1. monoclinic AlSnTi4 [C2/m]: r2SCAN meta-GGA bulk modulus 122 GPa
2. cubic CaHfKO6Sb [F-43m]: r2SCAN meta-GGA Bader partial charge averaged over K sites 0.83 e, Bader partial charge averaged over Ca sites 1.67 e, Bader partial charge averaged over Hf sites 2.72 e, Bader partial charge averaged over Sb sites 3.15 e, Bader partial charge averaged over O sites -1.39 e